Q: What does r²SCAN give for AlB2-type titanium diboride (space group P6/mmm, no. 191) ((0001)-plane biaxial strain: -1%)?
A: The lowest q = 0 optical phonon frequency ν_opt (minus sign if imaginary) is 527.1 cm⁻¹, the ab-plane electron-phonon resistivity at room temperature is 5.582 μΩ·cm, the phonon-limited electrical resistivity ρc at room temperature is 7.071 μΩ·cm, the electron-phonon coupling constant λ is 0.110 and the mean free path of electrons at room temperature is 40.74 nm.
In experiments on unstrained TiB2 (P6/mmm), the resistivity is 9 μΩ cm (298 K) and the resistivity is 6.5 μΩ cm (single crystal, along c, 293 K).

Q: What does r²SCAN give for Y3Tc3Ga8 (space group Immm, no. 71)?
A: The majority-minus-minority spin polarisation of the current is 0.0 %, the smallest unscreened plasma frequency for any polarisation direction is 2.36 eV, the maximum directional plasma frequency ωp,max is 3.20 eV, the ρλ product is 22.8 10⁻¹⁶ Ω m², the product of bulk resistivity and mean free path along the most favourable axis is 19.3 10⁻¹⁶ Ω m² and the ρλ along the worst axis is 29.8 10⁻¹⁶ Ω m².

Q: What does r²SCAN give for GdCuAs2 (space group I4/mmm, no. 139)?
A: The enthalpy of formation is -0.91 eV atom⁻¹.

Q: What does r²SCAN give for CaPtSi3 (space group I4mm)?
A: The line resistivity at 8 nm linewidth and 300 K (square cross-section, r2SCAN) is 38.9 μΩ·cm.

Task: estimate the r²SCAN result for TlCu2Te2 (space group I4/mmm, no. 139).
Answer: magnetization M 0.00 μ_B/atom

Q: What does r2SCAN+U give for perovskite rubidium manganese trifluoride (space group Pm-3m, no. 221)?
A: The elastic shear modulus is 34 GPa and the E is 87 GPa.
Experiment gives it a shear modulus of 34 GPa (cubic perovskite).

Task: estimate the r2SCAN+U result for K11LiMn4O16 (space group I-42m).
Answer: maximum altermagnetic spin splitting 0.04 eV, average altermagnetic spin splitting 0.008 eV and E(lowest non-altermagnetic order) − E(lowest altermagnetic order) 0.0 meV per magnetic atom

Task: estimate the r2SCAN+D3(BJ) result for MgInAlO4 (space group Imma, no. 74).
Answer: computed minimum vertical band gap 3.381 eV